orthorhombic Sr3Bi2O [#63] by r2SCAN+rVV10 -> DOS at the Fermi level (SOC included) 0.18 per eV per atom
DyRu2Ge2 [I4/mmm] by r2SCAN -> C_abs/V of a small sphere in water (400–700 nm) 17 μm²/μm³, C_abs/V of a small sphere in water (700–1350 nm) 8.2 μm²/μm³
monoclinic Sr3Au4Cu2 [#12], substitutional Zn on the Cu site (ZnCu), 1-in-6 replacement by r2SCAN -> unit-cell parameter a 11.38 angstrom, lattice parameter b 4.541 angstrom, c 8.924 angstrom, doped-site bond distance d_avg, averaged over the 3 nearest neighbours 2.553 angstrom, per-atom volume change ΔV/V_0 0.439 %
monoclinic Au3In2Sn (0 1 0) [#11], film 7.7 angstroms in thickness by rev-vdW-DF2 (remark: doubtful) -> density of states within about 0.2 eV of the Fermi energy 0.425 states/eV per atom
cubic ordered In0.875Al0.125Sb [#216], for T = 300 K by r2SCAN+rVV10 -> median mean free path of heat carriers 260 nm, median phonon group velocity (heat-carrying modes) 1.9 km s⁻¹, median heat-carrier lifetime 130 ps
rhombohedral AgIn2S3Cl [#166] by r2SCAN shifted to the HSE06 gap -> zero-frequency electronic refractive index 2.42, high-frequency relative permittivity 5.84, refractive index at 589 nm 2.64, Δn(λ → ∞) 0.127, birefringence (λ = 589 nm) 0.260, photon energy hν at the 1 per micron onset of direct absorption 2.18 eV
monoclinic PbSiGe2 [#12], uniaxially strained by +3% along [010], zero transverse strain by r2SCAN -> lowest zone-center optical phonon frequency (negative if imaginary) 35.70 1/cm
rhombohedral ordered SnS0.2Se0.6Te0.2 [#160], +1.5% uniaxial deformation along [0001] by r2SCAN -> energy relative to the unstrained structure 0.334 meV atom⁻¹, uniaxial stress (tension positive) 0.271 GPa
film of Mo(110) on rock salt-structured VC(110) by r2SCAN+rVV10 -> interfacial spacing d 1.59 angstrom
F-43m HoAuSn(110) on Fd-3m Si(110) by r2SCAN+rVV10 -> W_sep 2.22 J/m2, shortest interatomic distance across the interface 2.47 angstrom, interface dipole potential -1.09 eV
monoclinic BaSeO3 [#11], for T = 300 K by r2SCAN -> 50% thermal conductivity accumulation frequency at 100 nm grain size 56 1/cm, 90% thermal conductivity accumulation frequency at 100 nm grain size 386 1/cm
monoclinic Tl3ScNp2Te6 [#12] by r2SCAN+rVV10 -> E_above_hull 8 meV atom⁻¹, E_coh per atom 4.04 eV per atom, mass density 7.68 g/cm³, spin-orbit-corrected formation energy per atom -0.958 eV per atom
triclinic Nb4VO12 [#1] by r2SCAN+U -> K/μ 1.58, longitudinal sound velocity v_L 5.93 km s⁻¹, speed of sound (transverse waves) 3.48 km s⁻¹, average sound velocity 3.85 km s⁻¹, Θ_D 493 K, amorphous limit of the lattice thermal conductivity 1.3 W/(m·K)
kesterite Cu2ZnGeSe4 by r2SCAN -> lowest zone-center optical phonon frequency (negative if imaginary) 62.35 1/cm
Be2Si5O12 [C2] by r2SCAN -> E_f -2.99 eV per atom
cubic BaSrAgBi [#216] by r2SCAN+rVV10 -> Ba–Ag nearest-neighbor distance 3.54 angstrom, Ba–Bi nearest-neighbor distance 3.54 angstrom, Sr–Ag nearest-neighbor distance 3.54 angstrom
rhombohedral PbSi3Ge4 [#160], -2.25% equibiaxial strain in (0001) by r2SCAN -> unit-cell parameter a 3.948 angstrom, c 40.62 angstrom, mass density 5.289 g/cm³, mean nearest-neighbour distance 2.424 angstrom, min. Si–1NN distance 2.369 angstrom, longest Si bond length in the first coordination shell 2.414 angstrom
BaLaAgS3 [Cmcm], electrons by HSE06 with spin–orbit coupling -> Seebeck coefficient S at T = 600 K and doping concentration 1e+18 cm⁻³ -549 uV/K, Seebeck coefficient S at T = 600 K and doping concentration 1e+19 cm⁻³ -352 uV/K, Seebeck coefficient S at T = 600 K and doping concentration 1e+20 cm⁻³ -168 uV/K, Seebeck coefficient S at T = 600 K and doping concentration 1e+21 cm⁻³ -49 uV/K
Ce2Ta2O7Cl2 [C2/m] by r2SCAN+U -> shear modulus 60.5 GPa, Young's modulus of elasticity 158 GPa, Poisson coefficient 0.30, mass density 7.05 g/cm³, bulk modulus (K) 128 GPa, A_U 0.91
trigonal NaBaLaBr6 [#143] by HSE06 -> calculated VBM–CBM gap 5.19 eV
monoclinic ZnTeO4 [#13] by r2SCAN -> calculated VBM–CBM gap 1.49 eV
tetragonal ScFe4Ga8 [#139] by r2SCAN -> shear modulus 59.6 GPa, Young's modulus of elasticity 151 GPa, Poisson coefficient 0.26, mass density 7.32 g/cm³, bulk modulus (K) 106 GPa, A_U 0.26
rhombohedral Li3AgCl4 [#160] by PET-OMat-S (machine-learned potential) -> lowest zone-center optical phonon frequency (negative if imaginary) 30.53 1/cm
trigonal BaMnP2Se8 (10-10) [#147], film 5.3 angstroms in thickness by r2SCAN -> mean nearest-neighbour distance 2.388 angstrom, z_max − z_min of the slab's atomic positions 3.562 angstrom, minimum nearest-neighbour distance 2.199 angstrom